DFT (r2SCAN) predicts that MoHf [No. 221] has a unit cell volume (2 atoms) of 36.28 Å³.
rev-vdW-DF2 gives Pt5SSe4Te5 [No. 156] a unit cell volume of 334.3 Å³ and a number of atoms in the cell of 15.
EAM (force field) predicts that NiCuZr4 [No. 97] has a volume of the conventional unit cell of 215.3 Å³, a number of formula units Z of 2 and a volume per atom of 17.94 Å³.
PET-MAD-S 1.6 (machine-learned potential) predicts that SnK4S4 [No. 215] has a unit cell volume (Z = 1) of 273.6 Å³.
DFT (r2SCAN) gives Y2Mg3Si2 [C2/m] a volume of the unit cell of 309.1 Å³ and a number of formula units Z of 2.
MS-PBEl gives Ga2PAs [P3m1] a unit-cell volume (4 atoms) of 87.66 Å³.
DFT (PBEsol) predicts that AgCu3Si2Se6 [No. 1] has a volume of the unit cell (Z = 1) of 253.4 Å³ and a volume per atom of 21.12 Å³.
r2SCAN+U predicts that CoNaSbO4 [No. 74] has a cell volume of 338.5 Å³, a number of formula units Z of 4 and a volume per atom of 12.09 Å³.
DFT (PBEsol) predicts that Fe4CrV5 [No. 123] has a cell volume V of 114.8 Å³ and a number of formula units Z of 1.
DFT (PBE) gives WZnO3 [No. 167] a cell volume V (hexagonal axes, Z = 6) of 325.9 Å³ and a volume per atom of 10.86 Å³.
DFT (PBE) predicts that Sn4SrBa3O12 [No. 229] has a unit-cell volume of 593.1 Å³ and a number of formula units Z of 2.
OFR2 predicts that Pd3YMg2 [No. 123] has a unit cell volume (Z = 1) of 104.1 Å³ and a volume per atom of 17.35 Å³.
DFT (PBEsol) predicts that HgCs2F5 [No. 123] has a cell volume (8 atoms) of 184.9 Å³ and a volume per atom of 23.11 Å³.
DFT (PBE) gives Sn3Se2Te [No. 164] a volume of the unit cell of 176.7 Å³ and a number of formula units Z of 1.
DFT (r2SCAN) predicts that TlPdSm [No. 189] has a volume of the unit cell of 206.4 Å³, a number of atoms in the cell of 9 and a volume per atom of 22.93 Å³.
DFT-LDA predicts that SnTiMg2 [No. 123] has a cell volume V of 75.90 Å³, a number of formula units Z of 1 and a volume per atom of 18.97 Å³.
r2SCAN+rVV10 predicts that WHgO4 [No. 88] has a volume of the unit cell (Z = 4) of 308.0 Å³ and a volume per atom of 12.83 Å³.
DFT (r2SCAN) predicts that Si2BP [I-42d] has a unit cell volume (Z = 4) of 243.2 Å³ and a volume per atom of 15.20 Å³.
r2SCAN+rVV10 predicts that CdMgSe2 [No. 122] has a unit-cell volume of 434.2 Å³ and a number of formula units Z of 4.
r2SCAN+rVV10 gives La2CaNaSb3 [No. 9] a volume of the unit cell of 897.4 Å³ and a number of formula units Z of 4.
DFT (PBE) predicts that hcp Zr has a unit cell volume of 46.79 Å³, a number of atoms in the cell of 2 and a volume per atom of 23.39 Å³.
DFT (PBEsol) gives SnCu5 [No. 5] a conventional cell volume of 155.5 Å³, a number of atoms in the cell of 12 and a volume per atom of 12.96 Å³.
PBEsol+D3(BJ) gives BaSrS3 [I41md] a unit cell volume of 506.9 Å³ and a number of formula units Z of 4.
MACE-MPA-0 (machine-learned potential) predicts that BaCu2O3 [Cmmm] has a unit cell volume (Z = 2) of 186.5 Å³.